First-principles data

With r2SCAN0, we obtain for Heusler Co₂TiAl in Fm3̄m, #225 a volume of the conventional unit cell of 204.8 Å³, a number of atoms in the cell of 16 and a volume per atom of 12.80 Å³.
With DFT-r2SCAN, we obtain for Li₂SrCu₂Sb₂ in R3̄m, #166 a conventional cell volume (hexagonal axes) of 448.6 Å³ and a number of atoms in the cell of 21.
With MACE-MPA-0 (machine-learned potential), we obtain for Pb₂SnSSe₂ in P3̄m1, #164 a unit-cell volume (6 atoms) of 170.4 Å³.
Calculations on Hf₅Ga₄ in P6₃/mcm, #193 with DFT-r2SCAN yield a unit-cell volume of 336.2 Å³ and a number of formula units Z of 2.
Calculations on Co₂NiSi₆ in I4/mmm, #139 with DFT-PBE yield a unit cell volume (18 atoms) of 232.8 Å³.
With DFT-PBEsol, we obtain for NaOH in Pbcm a cell volume V (12 atoms) of 115.3 Å³ and a volume per atom of 9.604 Å³.
Calculations on WN in P63/mmc with DFT-PBEsol yield a unit cell volume of 39.87 Å³ and a number of formula units Z of 2.
With EAM (force field), we obtain for TaW3 in Ama2 a cell volume of 272.9 Å³ and a number of atoms in the cell of 16.
With DFT-PBEsol, we obtain for SmPtSi in I4₁md, #109 a conventional cell volume of 247.9 Å³ and a number of atoms in the cell of 12.
With DFT (LDA), we obtain for Pb3HgSnS5 in R3m a volume of the conventional unit cell (hexagonal axes, Z = 3) of 697.5 Å³.
Calculations on SnBi₂S₂Te₂ in I4̄m2, #119 with DFT-PBE yield a conventional cell volume of 427.1 Å³, a number of atoms in the cell of 14 and a volume per atom of 30.51 Å³.
With r2SCAN+rVV10, we obtain for GaSe2 in P1 a cell volume (6 atoms) of 148.9 Å³.
With LAK, we obtain for InSb₂Se₄Br in C2/m, #12 a conventional cell volume (Z = 4) of 979.2 Å³.
Calculations on UCo₃ in R3̄m, #166 with DFT (LDA) yield a cell volume (hexagonal axes, 36 atoms) of 444.2 Å³ and a volume per atom of 12.34 Å³.
With WC, we obtain for bcc Nb a volume of the conventional unit cell (2 atoms) of 35.03 Å³.
With DFT-r2SCAN, we obtain for LaLuSi₂ in Amm2, #38 a unit cell volume (Z = 2) of 184.5 Å³.